Computed values

Formula  Symmetry  Functional  Remark  Result
LaNiGa2  Cmcm  r²SCAN  -  unit cell volume (Z = 4) 316.0 Å³
MoNb₇  I4/mmm, No. 139  MACE-MPA-0 (machine-learned potential)  -  unit cell volume (Z = 2) 285.4 Å³
MgW2CN2  P63/mmc  r²SCAN  -  volume of the conventional unit cell 119.2 Å³; number of formula units Z 2; volume per atom 9.930 Å³
Al₂B₃Sb₅  I4̄m2, No. 119  CHGNet 0.3.0 (machine-learned potential)  doubtful: it relaxed to a cell whose proportions differ from the given one's by over 8%  cell volume (Z = 2) 441.5 Å³; volume per atom 22.08 Å³
chalcopyrite AgAlSe2  I-42d  HSE  -  conventional cell volume (16 atoms) 396.6 Å³
Ag₂Al₂S₅Zn  Cm, No. 8  PET-MAD-S 1.6 (machine-learned potential)  -  unit-cell volume (Z = 2) 417.8 Å³
chalcopyrite silver aluminium sulfide  I4̄2d, No. 122  vdW-DF-cx  -  unit-cell volume 341.4 Å³; number of formula units Z 4
K2RuNb3O11  P1  r²SCAN  -  volume of the unit cell 210.3 Å³; number of atoms in the cell 17; volume per atom 12.37 Å³
BaSn₂  Pnma, No. 62  r²SCAN  -  unit cell volume (Z = 8) 894.9 Å³
BeCu2PbSe4  I-42m  r²SCAN  -  unit cell volume (16 atoms) 356.7 Å³; volume per atom 22.29 Å³
BaTeO2(SO4)  P21/c  r²SCAN+rVV10  -  volume of the unit cell (Z = 8) 1116 Å³
PPbRbS₄  Pnma, No. 62  r²SCAN+rVV10  -  conventional cell volume (28 atoms) 739.8 Å³